Simulation summary

monoclinic MoNi2Rh6 (C2/m)
functional: DFT (r2SCAN)
Mo 4d orbital occupancy per atom: 5.1
DOS-weighted average of E − E_F over occupied Mo 4d states: -3.32 eV
Ni 3d orbital occupancy per atom: 8.7
DOS-weighted average of E − E_F over occupied Ni 3d states: -1.93 eV
Rh 4d orbital occupancy per atom: 8.2
DOS-weighted average of E − E_F over occupied Rh 4d states: -3.09 eV

orthorhombic MgCoGa (Imma)
functional: DFT (r2SCAN)
Co 3d orbital occupancy per atom: 7.9
DOS-weighted average of E − E_F over occupied Co 3d states: -2.36 eV
Ga 4s orbital occupancy per atom: 1.3
DOS-weighted average of E − E_F over occupied Ga 4s states: -7.39 eV
Ga 4p orbital occupancy per atom: 3.0
DOS-weighted average of E − E_F over occupied Ga 4p states: -3.80 eV

monoclinic C14H17NO5 (P21)
functional: r2SCAN+rVV10
N 2p orbital occupancy per atom: 1.9
occupied N 2p band center relative to the valence band maximum: -7.92 eV

NbMnFeGe (F-43m)
functional: DFT (r2SCAN)
Ge 4s orbital occupancy per atom: 1.3
DOS-weighted average of E − E_F over occupied Ge 4s states: -10.09 eV
Ge 4p orbital occupancy per atom: 3.1
DOS-weighted average of E − E_F over occupied Ge 4p states: -4.32 eV